Calculated properties

Formula	Symmetry	Case	Functional	Result
CaCd₂TeO₆	P2₁/c, No. 14	-	r²SCAN	field gradient Vzz (Ca) -2.94 ×10²¹ V/m²; field gradient's asymmetry (Ca) 0.96; quadrupole coupling size (Ca) 2.90 MHz; highest NQR line (Ca) 0.559 MHz; field gradient Vzz (Cd) -8.00 ×10²¹ V/m²; field gradient's asymmetry (Cd) 0.47
Na₂NiMn₂O₆	C2/m, No. 12	-	r2SCAN+U	other spins edge below the valence band top 0.54 eV; other spins edge above the conduction band bottom 0.89 eV
V₃W₆Cr₂(110) surface	C2/m, No. 12	12.7 Å film	HSE06	calculated band gap 0.0 eV
calcium dihydroxide (Ca(OH)₂)	P3̄m1, No. 164	-	B3LYP	calculated band gap 6.1 eV